Simulation summary

- MnP4 (Cc), holes: r²SCAN with spin–orbit coupling (remark: The undoped crystal's own electrons and holes change the coefficient by 10 μV/K or more up to 10¹⁸ per cm³ at 600 K and up to 10¹⁹ at 900 K, and the second set's often at heavier doping and lower temperature too. Those values hang on the gap, and on giving electrons and holes the same relaxation time. r2SCAN usually makes a gap too narrow. HSE06 gives these bands a gap of 1.70 eV) maximum power factor divided by relaxation time at room temperature 5.7 ×10¹⁰ W/(m K² s), maximum power factor divided by relaxation time at 600 K 18 ×10¹⁰ W/(m K² s), maximum power factor divided by relaxation time at 900 K 33 ×10¹⁰ W/(m K² s)